Simulation summary

lead niobium oxide Pb<sub>3</sub>Nb<sub>4</sub>O<sub>13</sub> (space group R3m) | r2SCAN (remark: with most of the surface rearranged) | elongation of the equilibrium morphology 1